ScZn2 (P6/mmm)
functional: LDA
cell volume: 48.16 Å³
number of atoms in the cell: 3

Sc4HfTiIr6 (C2/m)
functional: PET-OMAD-S (machine-learned potential)
cell volume: 387.5 Å³
number of atoms in the cell: 24
volume per atom: 16.14 Å³

Hf2Ti2PdCu (Cmmm, no. 65)
functional: CHGNet 0.3.0 (machine-learned potential)
remark: doubtful: it relaxed to a cell whose proportions differ from the given one's by over 8%
cell volume (Z = 2): 211.0 Å³
volume per atom: 17.58 Å³

α-tin (Fd-3m, no. 227)
functional: PBEsol
cell volume (8 atoms): 280.1 Å³
volume per atom: 35.01 Å³

SmRh (Pm-3m)
functional: PBEsol
cell volume (Z = 1): 39.91 Å³

YZrC2 (P4/mmm)
functional: r²SCAN
cell volume: 58.04 Å³
number of atoms in the cell: 4

Pb2SnTiO6 (Fm-3m)
functional: MACE-MPA-0+D3(BJ) (machine-learned potential)
cell volume (40 atoms): 520.8 Å³
volume per atom: 13.02 Å³

bismuth niobate (Cmc2_1, no. 36)
functional: LDA
cell volume: 315.6 Å³
number of formula units Z: 4

Si(NH3)H4 (R3m, no. 160)
functional: r2SCAN+D4
cell volume (hexagonal axes): 280.0 Å³
number of atoms in the cell: 27
volume per atom: 10.37 Å³

In3Ga3PAs5 (Pmm2, no. 25)
functional: PET-OMAD-S (machine-learned potential)
cell volume (12 atoms): 299.1 Å³

lanthanum orthotellurate (P2_12_12_1, no. 19)
functional: r²SCAN
cell volume (Z = 4): 544.7 Å³

TaW2VP4 (P-6m2, no. 187)
functional: PET-OMat-S (machine-learned potential)
cell volume (Z = 1): 116.7 Å³

Sc4TiMnNi6 (P-3m1)
functional: r²SCAN
cell volume (12 atoms): 174.5 Å³
volume per atom: 14.55 Å³

PbZrS3 (Pnma, no. 62)
functional: r²SCAN
cell volume: 469.4 Å³
number of atoms in the cell: 20

NiCuSi2 (Pmn21)
functional: PET-OMat-S (machine-learned potential)
cell volume: 103.0 Å³
number of formula units Z: 2

SnO (P-43m)
functional: PBE
cell volume (8 atoms): 199.9 Å³

Li2CuMn3O8 (R3m, no. 160)
functional: MACE-MPA-0 (machine-learned potential)
cell volume (hexagonal axes, 42 atoms): 433.2 Å³
volume per atom: 10.31 Å³

Hg3Cd3SSe5 (P3m1)
functional: vdW-DF-cx
cell volume (Z = 1): 348.3 Å³

Zn2GaO2N (Cmc2_1, no. 36)
functional: r²SCAN
cell volume (24 atoms): 282.0 Å³
volume per atom: 11.75 Å³

ZrPd6Bi (P4/mmm, no. 123)
functional: SevenNet-0 (machine-learned potential)
cell volume (Z = 1): 138.7 Å³

Rb2PdCr2Te4 (P4_2/nnm, no. 134)
functional: r2SCAN+rVV10
cell volume (18 atoms): 550.8 Å³

FrCsAgInCl6 (F-43m, no. 216)
functional: PET-MAD-S 1.6 (machine-learned potential)
cell volume (Z = 4): 1165 Å³

Ir4Bi3AsS4 (R3, no. 146)
functional: PBEsol
cell volume (hexagonal axes, 36 atoms): 665.8 Å³

TiOsRuSi (F-43m, no. 216)
functional: r²SCAN
cell volume (Z = 4): 214.8 Å³

gallium(III) nitride
functional: PBE
cell volume: 47.06 Å³
number of atoms in the cell: 4

LiMnZr2F11 (C2/m, no. 12)
functional: PBE+U
cell volume (Z = 2): 435.0 Å³

chalcopyrite magnesium germanium phosphide
functional: r²SCAN
cell volume: 352.8 Å³
number of formula units Z: 4

Cs4FeS2I2 (Cmmm, no. 65)
functional: r2SCAN+rVV10
cell volume: 1470 Å³
number of atoms in the cell: 36
volume per atom: 40.82 Å³

Li3ZnNCl2 (R3m)
functional: r2SCAN+D4
cell volume (hexagonal axes): 304.1 Å³
number of formula units Z: 3

W2VSi6 (Fmmm, no. 69)
functional: PET-OMAD-S (machine-learned potential)
cell volume (Z = 4): 472.2 Å³

La2MgPd2 (P4/mbm)
functional: r²SCAN
cell volume (Z = 2): 250.6 Å³

ThCr2Si2-type NdCo2Si2
functional: r²SCAN
cell volume: 153.0 Å³
number of atoms in the cell: 10